Simulation summary

La₂Ag₂O₂TeSe (No. 99) by r2SCAN + SOC -> intrinsic Seebeck coefficient at 900 K -251 μV/K
wurtz-kesterite Ag₂ZnSiS₄ by DFT (r2SCAN) -> largest longitudinal piezoelectric stress constant 0.33 C m⁻², max. longitudinal piezo coefficient d 5.8 pC/N, largest shear piezoelectric modulus d 9.8 pC/N, hydrostatic piezoelectric strain coefficient (magnitude) 1.0 pC/N, largest longitudinal piezoelectric voltage constant 72.6 mV m/N, maximum thickness-mode electromechanical coupling coefficient k_t² 1.2 %
Pd (111)/BN (110) (zinc blende structure) stack by r2SCAN+rVV10 -> interfacial separation 1.95 angstrom
LaSc₃Se₆ (No. 11) by r2SCAN shifted to the HSE06 gap -> n(589 nm) at 23° from the a axis 3.27, principal refractive index at 589 nm (axis inclined 42° to c) 3.40, index of refraction along b at a wavelength of 589 nm 3.43
BaSc₂(SO₃)₄ (No. 2) by r2SCANh -> computed band gap Eg 4.92 eV
Cu₄Zn₃Al (No. 139) by DFT (r2SCAN) -> spectral extent of optical hyperbolicity 0.00 eV, average interband ε₂ between 800 and 2500 nm 4.6
β-manganese monoboride by DFT (r2SCAN) -> mean αL (100 K) 1.9 10⁻⁶/K, mean αL (200 K) 5.1 10⁻⁶/K, mean αL (300 K) 7.1 10⁻⁶/K, mean αL (400 K) 8.1 10⁻⁶/K, mean αL (500 K) 8.7 10⁻⁶/K, mean αL (700 K) 9.4 10⁻⁶/K
amorphous Ni₆₃W₂₀B₁₇ by DFT (r2SCAN) (remark: a learned potential made the glass) -> mass density 11.6 g/cm³
Rh₃Pb₂Se₂ (No. 166) by DFT (r2SCAN) -> average interband ε₂ between 800 and 2500 nm 32
crystalline NbTiN₂/a-HfO₂, with 2 interfacial O atoms per nm² by r2SCAN with HSE06 band edges (remark: a learned potential made the glass; doubtful) -> p-type Schottky barrier height 3.772 eV
BaSnS₃ (No. 62), (112) facet, terminated by 2 S, with 2 S and Sn beneath, from the bulk band edges by r2SCAN+rVV10 -> conduction band minimum below the vacuum level 4.39 eV
MgNiPtO₄ (No. 74) by r2SCAN+U -> mean Bader basin volume V_Bader of Mg 5.5 Å^3, mean Bader basin volume V_Bader of Ni 8.6 Å^3, mean Bader basin volume V_Bader of Pt 12.4 Å^3, mean Bader basin volume V_Bader of O 12.8 Å^3